First-principles data

[HSE06 with spin–orbit coupling] Ba4B2ON4 (space group Cmce), positive charge carriers (holes): max. power factor/τ (T = 300 K) = 14 ×10¹⁰ W/(m K² s), max. power factor/τ (T = 600 K) = 21 ×10¹⁰ W/(m K² s), max. power factor/τ (T = 900 K) = 26 ×10¹⁰ W/(m K² s)
[r2SCAN with spin–orbit coupling] SrYCuTe2Se (space group Cmcm), positive charge carriers (holes) (remark: The undoped crystal's own electrons and holes change the coefficient by 10 μV/K or more up to 10¹⁸ per cm³ at 900 K, and the second set's often at heavier doping and lower temperature too. Those values hang on the gap, and on giving electrons and holes the same relaxation time. r2SCAN usually makes a gap too narrow. HSE06 gives these bands a gap of 1.10 eV): max. power factor/τ (T = 300 K) = 4.7 ×10¹⁰ W/(m K² s), max. power factor/τ (T = 600 K) = 13 ×10¹⁰ W/(m K² s), max. power factor/τ (T = 900 K) = 23 ×10¹⁰ W/(m K² s)
[r2SCAN with spin–orbit coupling] YCuS2 (space group P212121), electron transport: max. power factor/τ (T = 300 K) = 8.3 ×10¹⁰ W/(m K² s)
[r2SCAN with spin–orbit coupling] ZrTi2Ni4Sb4 (space group I-42m), electron transport (remark: The undoped crystal's own electrons and holes change the coefficient by 10 μV/K or more up to 10¹⁸ per cm³ at 600 K and up to 10¹⁹ at 900 K, and the second set's often at heavier doping and lower temperature too. Those values hang on the gap, and on giving electrons and holes the same relaxation time. HSE06 gives these bands a gap of 0.92 eV): max. power factor/τ (T = 300 K) = 12 ×10¹⁰ W/(m K² s), max. power factor/τ (T = 600 K) = 34 ×10¹⁰ W/(m K² s), max. power factor/τ (T = 900 K) = 55 ×10¹⁰ W/(m K² s)
[HSE06 with spin–orbit coupling] Mg2CdZnS4 (space group I-42m), positive charge carriers (holes): max. power factor/τ (T = 300 K) = 21 ×10¹⁰ W/(m K² s), max. power factor/τ (T = 600 K) = 55 ×10¹⁰ W/(m K² s), max. power factor/τ (T = 900 K) = 81 ×10¹⁰ W/(m K² s)
[HSE06 with spin–orbit coupling] YAlWO6 (space group P-31c), electron transport: max. power factor/τ (T = 300 K) = 6.8 ×10¹⁰ W/(m K² s), max. power factor/τ (T = 600 K) = 15 ×10¹⁰ W/(m K² s), max. power factor/τ (T = 900 K) = 19 ×10¹⁰ W/(m K² s)
[r2SCAN with spin–orbit coupling] TlGaSe2 (space group I4/mcm), electron transport (remark: The undoped crystal's own electrons and holes change the coefficient by 10 μV/K or more up to 10¹⁸ per cm³ at 600 K and up to 10¹⁹ at 900 K, and the second set's often at heavier doping and lower temperature too. Those values hang on the gap, and on giving electrons and holes the same relaxation time. r2SCAN usually makes a gap too narrow. HSE06 gives these bands a gap of 0.73 eV): max. power factor/τ (T = 300 K) = 3.1 ×10¹⁰ W/(m K² s), max. power factor/τ (T = 600 K) = 11 ×10¹⁰ W/(m K² s), max. power factor/τ (T = 900 K) = 21 ×10¹⁰ W/(m K² s)
[r2SCAN with spin–orbit coupling] PbZrO3 (space group R-3c), electron transport: peak τ-scaled power factor σS²/τ at 300 K under the constraint abs(S) ≥ 100 μV K⁻¹ = 9.6 ×10¹⁰ W/(m K² s)
[HSE06 with spin–orbit coupling] CaLu2O4 (space group Fd-3m), electron transport: max. power factor/τ (T = 300 K) = 2.6 ×10¹⁰ W/(m K² s), max. power factor/τ (T = 600 K) = 7.2 ×10¹⁰ W/(m K² s), max. power factor/τ (T = 900 K) = 15 ×10¹⁰ W/(m K² s)
[HSE06 with spin–orbit coupling] TlAgS (space group Pnma), positive charge carriers (holes): max. power factor/τ (T = 300 K) = 6.6 ×10¹⁰ W/(m K² s), max. power factor/τ (T = 600 K) = 26 ×10¹⁰ W/(m K² s), max. power factor/τ (T = 900 K) = 51 ×10¹⁰ W/(m K² s)
[r2SCAN with spin–orbit coupling] Cu3VTe2Se2 (space group Cmm2), positive charge carriers (holes) (remark: The undoped crystal's own electrons and holes change the coefficient by 10 μV/K or more up to 10¹⁸ per cm³ at 600 K and up to 10¹⁹ at 900 K, and the second set's often at heavier doping and lower temperature too. Those values hang on the gap, and on giving electrons and holes the same relaxation time. r2SCAN usually makes a gap too narrow): peak τ-scaled power factor σS²/τ at 300 K under the constraint abs(S) ≥ 100 μV K⁻¹ = 2.7 ×10¹⁰ W/(m K² s), peak τ-scaled power factor σS²/τ at 600 K under the constraint abs(S) ≥ 100 μV K⁻¹ = 24 ×10¹⁰ W/(m K² s)
[HSE06 with spin–orbit coupling] SrCaAl2Si2N6 (space group P1), electron transport: max. power factor/τ (T = 300 K) = 8.3 ×10¹⁰ W/(m K² s), max. power factor/τ (T = 600 K) = 27 ×10¹⁰ W/(m K² s), max. power factor/τ (T = 900 K) = 48 ×10¹⁰ W/(m K² s)
[HSE06 with spin–orbit coupling] Hf(AsO4)F (space group C2/m), electrons: peak τ-scaled power factor σS²/τ at 300 K under the constraint abs(S) ≥ 100 μV K⁻¹ = 9.7 ×10¹⁰ W/(m K² s)
[r2SCAN with spin–orbit coupling] Ca2Ta2O7 (space group Cmc21), electron transport: max. power factor/τ (T = 300 K) = 4.3 ×10¹⁰ W/(m K² s), max. power factor/τ (T = 600 K) = 8.7 ×10¹⁰ W/(m K² s), max. power factor/τ (T = 900 K) = 13 ×10¹⁰ W/(m K² s)
[r2SCAN with spin–orbit coupling] RhSb2 (space group P21/c), electrons (remark: The undoped crystal's own electrons and holes change the coefficient by 10 μV/K or more up to 10¹⁹ per cm³ at 300 K, up to 10²⁰ at 600 K and up to 10²⁰ at 900 K, and the second set's often at heavier doping and lower temperature too. Those values hang on the gap, and on giving electrons and holes the same relaxation time. HSE06 gives these bands a gap of 0.14 eV): max. power factor/τ (T = 300 K) = 30 ×10¹⁰ W/(m K² s), max. power factor/τ (T = 600 K) = 74 ×10¹⁰ W/(m K² s), max. power factor/τ (T = 900 K) = 100 ×10¹⁰ W/(m K² s)
[r2SCAN with spin–orbit coupling] K3AlO3 (space group C2/m), positive charge carriers (holes) (remark: The holes are so heavy that they may hop rather than move in bands, which the calculation assumes): max. power factor/τ (T = 300 K) = 5.1 ×10¹⁰ W/(m K² s), max. power factor/τ (T = 600 K) = 5.1 ×10¹⁰ W/(m K² s), max. power factor/τ (T = 900 K) = 4.6 ×10¹⁰ W/(m K² s)
[HSE06 with spin–orbit coupling] Sc2TeS2 (space group Immm), electron transport: peak τ-scaled power factor σS²/τ at 300 K under the constraint abs(S) ≥ 100 μV K⁻¹ = 6.7 ×10¹⁰ W/(m K² s)
[HSE06 with spin–orbit coupling] NZP-type CaTi4(PO4)6, positive charge carriers (holes) (remark: The holes are so heavy that they may hop rather than move in bands, which the calculation assumes): max. power factor/τ (T = 300 K) = 6.0 ×10¹⁰ W/(m K² s), max. power factor/τ (T = 600 K) = 5.1 ×10¹⁰ W/(m K² s), max. power factor/τ (T = 900 K) = 4.6 ×10¹⁰ W/(m K² s)
[r2SCAN with spin–orbit coupling] BaCuScS3 (space group Cmcm), electron transport (remark: The undoped crystal's own electrons and holes change the coefficient by 10 μV/K or more up to 10¹⁸ per cm³ at 900 K, and the second set's often at heavier doping and lower temperature too. Those values hang on the gap, and on giving electrons and holes the same relaxation time. r2SCAN usually makes a gap too narrow. HSE06 gives these bands a gap of 1.76 eV): max. power factor/τ (T = 300 K) = 4.3 ×10¹⁰ W/(m K² s), max. power factor/τ (T = 600 K) = 12 ×10¹⁰ W/(m K² s), max. power factor/τ (T = 900 K) = 22 ×10¹⁰ W/(m K² s)
[HSE06 with spin–orbit coupling] Y2MgF8 (space group C2/m), holes (remark: The holes are so heavy that they may hop rather than move in bands, which the calculation assumes): max. power factor/τ (T = 300 K) = 15 ×10¹⁰ W/(m K² s), max. power factor/τ (T = 600 K) = 17 ×10¹⁰ W/(m K² s), max. power factor/τ (T = 900 K) = 18 ×10¹⁰ W/(m K² s)
[HSE06 with spin–orbit coupling] Sr4SnS5 (space group I4), electrons: peak τ-scaled power factor σS²/τ at 300 K under the constraint abs(S) ≥ 100 μV K⁻¹ = 31 ×10¹⁰ W/(m K² s)
[r2SCAN with spin–orbit coupling] BaCa2BiAs (space group P4mm), electron transport: max. power factor/τ (T = 300 K) = 9.1 ×10¹⁰ W/(m K² s), max. power factor/τ (T = 600 K) = 25 ×10¹⁰ W/(m K² s), max. power factor/τ (T = 900 K) = 43 ×10¹⁰ W/(m K² s)
[r2SCAN with spin–orbit coupling] alpha-SnS, electron transport (remark: The undoped crystal's own electrons and holes change the coefficient by 10 μV/K or more up to 10¹⁸ per cm³ at 900 K, and the second set's often at heavier doping and lower temperature too. Those values hang on the gap, and on giving electrons and holes the same relaxation time. r2SCAN usually makes a gap too narrow. HSE06 gives these bands a gap of 1.17 eV): peak τ-scaled power factor σS²/τ at 300 K under the constraint abs(S) ≥ 100 μV K⁻¹ = 4.7 ×10¹⁰ W/(m K² s), peak τ-scaled power factor σS²/τ at 600 K under the constraint abs(S) ≥ 100 μV K⁻¹ = 45 ×10¹⁰ W/(m K² s)
[HSE06 with spin–orbit coupling] InGaAl2O6 (space group C2/c), positive charge carriers (holes): max. power factor/τ (T = 300 K) = 7.7 ×10¹⁰ W/(m K² s), max. power factor/τ (T = 600 K) = 11 ×10¹⁰ W/(m K² s), max. power factor/τ (T = 900 K) = 11 ×10¹⁰ W/(m K² s)